Calculated properties

## tetragonal zirconia, (001) slab, top layer O, then Zr
r2SCAN results
change in distance of the outermost O atoms from the slab midplane on relaxation: -0.04 Å

## C14H21NO in P2_1
r2SCAN+rVV10 results
elastic tensor component C46: -1.0 GPa

## beta-lanthanum disulfide
r2SCAN results
number of 5d electrons per lanthanum atom in filled states: 1.8
number of 4f electrons per lanthanum atom in filled states: 0.2
mean energy of the filled lanthanum 4f states measured from the valence band edge: -1.86 eV
number of 3p electrons per sulfur atom in filled states: 4.5
mean energy of the filled sulfur 3p states measured from the valence band edge: -2.65 eV

## Ca2MnPt4Si3 in P-4m2
r2SCAN results
elastic tensor component C11: 177 GPa
elastic tensor component C12: 81.0 GPa
elastic tensor component C13: 123 GPa
elastic tensor component C33: 183 GPa
elastic tensor component C44: 51.3 GPa
elastic tensor component C66: 7.3 GPa

## ZrNb2Sb in Cmcm
r2SCAN results
remark: metallic, and in good metals electrons carry most of the heat
K/μ: 2.82
longitudinal acoustic velocity: 5.12 km s⁻¹
transverse speed of sound: 2.51 km s⁻¹
Debye velocity: 2.82 km s⁻¹
characteristic Debye temperature Θ: 308 K
glass limit of κ_lat: 0.76 W m-1 K-1

## Li2MgHg4Cd in R-3m
r2SCAN results
(V_xx − V_yy)/V_zz at the Cd site: 0.00

## a-SiO2/largely crystalline HfO2 with a layer of (Nb,Zr)O_x, Nb:Zr = 50:50, at 10.9×10¹⁴ cations/cm²
r2SCAN with HSE06's opening results
remark: a learned potential made the glass; this method failed its lab check
calculated slab band gap: 4.269 eV

## Sc4Mg3In in R-3m
r2SCAN results
interband imaginary permittivity ε″ at 0.5 eV: 32
interband imaginary permittivity ε″ at 0.75 eV: 22
interband imaginary permittivity ε″ at 1 eV: 21
interband imaginary permittivity ε″ at 1.25 eV: 26
interband imaginary permittivity ε″ at 1.5 eV: 27
interband imaginary permittivity ε″ at 2 eV: 16

## Ni8ZnGe2 in Immm
r2SCAN results
electronic density of states at the Fermi level N(E_F): 0.62 per eV per atom

## Sc3ZrP4 in Cmmm
r2SCAN results
unscreened intraband plasma energy: 4.26 eV
lowest plasmon energy ħω_pl: 18.01 eV
solar absorptance of an opaque sample: 57 %
visible light transmittance of a 10 nm film: 33 %
width of the hyperbolic frequency range: 0.00 eV
mean interband ε″ (800–2500 nm): 7.1

## Pd6GaAs in P4/mmm
r2SCAN results
interband imaginary permittivity ε″ at 3 eV: 15
interband imaginary permittivity ε″ at 5 eV: 6.3

## Ti2AgN in Cmcm
r2SCAN results
unscreened intraband plasma energy: 2.70 eV
minimum unscreened plasma energy over polarizations: 1.95 eV
lowest plasmon energy ħω_pl: 12.39 eV
plasmonic figure of merit −ε′/ε″ at 633 nm: 0.13
solar absorptance of an opaque sample: 42 %
visible light transmittance of a 10 nm film: 26 %

## YMgAgZn in F-43m
r2SCAN results
Y 4d projected DOS at the Fermi level (states/eV per Y atom): 1.06
Ag 4d projected DOS at the Fermi level (states/eV per Ag atom): 0.052
Zn 3d projected DOS at the Fermi level (states/eV per Zn atom): 0.009

## HfMoP in P-62m
r2SCAN results
energy below which phonons contribute half of the electrical resistivity at 77 K: 16 meV

## CsSbO(OH)4 in P-1
r2SCAN results
calculated E_g^dir: 4.31 eV
bandgap calculated with spin–orbit coupling (SOC): 4.26 eV

## Mg3RhCu2 in P4/mmm
PBEsol results
elastic stiffness constant C33: 106.8 GPa
elastic stiffness constant C44: 67.76 GPa
intraband plasma frequency ω_p (isotropic average): 6.369 eV
unscreened plasma energy in the basal plane: 6.169 eV
free-carrier plasma energy in the c direction: 6.751 eV
directionally averaged resistivity–mean free path product: 10.63 10⁻¹⁶ Ω m²